{"formula": "TiCrNb16", "sg": "C2/m", "xc": "MACE-MPA-0 (machine-learned potential)", "conventional cell volume [Å³]": 639.0, "number of formula units Z": 2}
{"formula": "Ta₂Nb₂As₇P", "sg": "P1, triclinic", "xc": "PBEsol", "unit-cell volume [Å³]": 208.6, "number of formula units Z": 1}
{"formula": "Li₂SrAs₂", "sg": "I4/mmm, tetragonal", "xc": "PBE", "unit cell volume [Å³]": 207.4, "number of atoms in the cell": 10, "volume per atom [Å³]": 20.74}
{"formula": "YCuNiS₄", "sg": "Pm, monoclinic", "xc": "r²SCAN+rVV10", "unit cell volume [Å³]": 1235, "number of atoms in the cell": 70, "volume per atom [Å³]": 17.64}
{"formula": "ZrRuAl", "sg": "P-62m", "xc": "SCAN+rVV10", "volume of the unit cell [Å³]": 150.9, "number of atoms in the cell": 9}
{"formula": "MnFePtNi", "sg": "Pmmm, orthorhombic", "xc": "PBEsol", "unit cell volume [Å³]": 49.02, "number of formula units Z": 1}
{"formula": "VWIr₆", "sg": "P-6m2, hexagonal", "xc": "r²SCAN", "cell volume V (Z = 1) [Å³]": 113.0}
{"formula": "CSe", "sg": "Pnma", "xc": "rev-vdW-DF2", "unit-cell volume (Z = 4) [Å³]": 205.4, "volume per atom [Å³]": 25.67}